{"compound": "Ni2In-type rubidium sulphide", "method": "r2SCAN+rVV10 shifted to the HSE06 gap", "refractive index at long wavelengths": 1.91, "electronic permittivity": 3.66, "refractive index at 589 nm": 1.99, "birefringence at long wavelengths": 0.045, "birefringence at 589 nm": 0.052, "Abbe number": 16}
{"compound": "SrCoP2O7", "space_group": "P21/c", "method": "HSE06 hybrid DFT", "calculated band gap [eV]": 4.96}
{"compound": "ordered W0.25Mo0.75B", "space_group": "Imm2", "method": "r2SCAN meta-GGA", "states at the Fermi level [per eV per atom]": 0.31}
{"compound": "basic mercury(II) sulfate", "space_group": "P3121", "method": "r2SCAN+rVV10", "exfoliation energy [meV/Å²]": 40.0, "exfoliation energy [meV/atom]": 173, "layer ionisation energy [eV]": 6.50}